Calculated properties

Task: estimate the HSE06 hybrid DFT result for TlInAl2Po4 (I422).
Answer: cell volume V (16 atoms) 532.8 Å³

Task: estimate the r2SCAN meta-GGA result for Sr2SnTiO6 (Pmm2).
Answer: unit cell volume (10 atoms) 127.7 Å³

Task: estimate the rSCAN result for Al3AgSn (Cm).
Answer: unit cell volume 187.4 Å³ and number of atoms in the cell 10

Task: estimate the r2SCAN+rVV10 result for C16H12Cl2N2S3 (C2/c).
Answer: unit cell volume 1649 Å³ and number of atoms in the cell 140

Q: What does DFT (PBEsol) give for TiMo3Ge8 (Pm)?
A: The volume of the unit cell is 188.1 Å³, the number of atoms in the cell is 12 and the volume per atom is 15.68 Å³.

Q: What does DFT (PBEsol) give for Li2MgPb (P6_3/mmc)?
A: The unit cell volume is 176.9 Å³ and the number of formula units Z is 2.

Task: estimate the r2SCAN+rVV10 result for Al2SeS (P-6m2).
Answer: unit-cell volume 186.8 Å³ and number of formula units Z 2

Task: estimate the DFT (PBEsol) result for Zr4Co4ZnAg (C2/m).
Answer: unit cell volume 312.0 Å³ and number of formula units Z 2

Task: estimate the r2SCAN meta-GGA result for Sc2Co3Ge5 (Cmc2_1).
Answer: unit cell volume 590.0 Å³, number of atoms in the cell 40 and volume per atom 14.75 Å³

Task: estimate the HSE06 hybrid DFT result for BaTeO3 (P2_1/m).
Answer: unit-cell volume (10 atoms) 188.7 Å³

Task: estimate the r2SCAN meta-GGA result for Ru2O5 (C2/m).
Answer: unit cell volume (14 atoms) 176.1 Å³ and volume per atom 12.58 Å³

Task: estimate the PET-OMAD-S (machine-learned potential) result for Mo (Fm-3m).
Answer: unit cell volume 62.08 Å³, number of atoms in the cell 4 and volume per atom 15.52 Å³

Task: estimate the DFT (PBEsol) result for Mn3Pd4 (C2/m) (remark: not the ground state).
Answer: volume of the unit cell (14 atoms) 203.0 Å³

Task: estimate the r2SCAN meta-GGA result for Hf3InN (Pm-3m).
Answer: unit cell volume (5 atoms) 88.25 Å³ and volume per atom 17.65 Å³

Q: What does DFT (PBEsol) give for TiCoCu2 (P4mm)?
A: The unit-cell volume is 48.43 Å³ and the number of atoms in the cell is 4.

Q: What does DFT (PBEsol) give for GeSe2 (Pa-3)?
A: The unit cell volume is 290.2 Å³, the number of formula units Z is 4 and the volume per atom is 24.18 Å³.

Task: estimate the SevenNet-l3i5 (machine-learned potential) result for cubic perovskite BaPbO3.
Answer: unit cell volume 82.74 Å³ and number of atoms in the cell 5

Q: What does RPBE give for NdVO4 (I4_1/amd)?
A: The cell volume is 367.0 Å³, the number of atoms in the cell is 24 and the volume per atom is 15.29 Å³.

Task: estimate the DFT-LDA result for MoCu5 (R-3c).
Answer: unit cell volume (hexagonal axes, Z = 6) 425.6 Å³

Task: estimate the DFT (PBEsol) result for Nb2MoO8 (Cm).
Answer: cell volume V 305.9 Å³ and number of formula units Z 2

Task: estimate the OFR2 result for InAl3PSb3 (R3m).
Answer: unit cell volume (hexagonal axes) 674.7 Å³ and number of atoms in the cell 24

Q: What does r2SCAN+rVV10 give for Cd2ZnS3 (Cmc21)?
A: The unit cell volume is 551.0 Å³ and the number of atoms in the cell is 24.

Task: estimate the MACE-MPA-0 (machine-learned potential) result for Sr4Au4Bi3Sb (P-43m).
Answer: unit cell volume 367.7 Å³, number of atoms in the cell 12 and volume per atom 30.64 Å³

Task: estimate the r2SCAN meta-GGA result for Ba2ZnO2I2 (C2/m).
Answer: volume of the unit cell (Z = 2) 393.1 Å³